When Y5Pd2Zn in I4/mcm is calculated with r2SCAN, the unit cell volume is 804.2 Å³ and the number of atoms in the cell is 32.
We ran PET-OMat-S (machine-learned potential) on Fe3Pt2Ni5 in C2/m and found that its unit cell volume (20 atoms) is 233.4 Å³ and its volume per atom is 11.67 Å³.
We ran PET-OMat-S (machine-learned potential) on MoSnPb in Ima2 and found that its unit cell volume is 266.0 Å³, its number of formula units Z is 4 and its volume per atom is 22.17 Å³.
We ran r2SCAN on YbRu2P2 in I4/mmm and found that its unit cell volume (10 atoms) is 155.6 Å³.
When LuNi2 Laves phase in Fd-3m is calculated with HSEsol, the unit cell volume (Z = 8) is 336.8 Å³.
When Au2Bi in Fd-3m is calculated with r2SCAN, the unit cell volume is 517.4 Å³, the number of atoms in the cell is 24 and the volume per atom is 21.56 Å³.
When TaPd2Al in Cmmm is calculated with HISS+SOC, the unit cell volume is 119.7 Å³ and the number of formula units Z is 2.
When Ga2Al2PBi3 in Amm2 is calculated with r2SCAN+D4, the unit cell volume is 456.3 Å³, the number of atoms in the cell is 16 and the volume per atom is 28.52 Å³.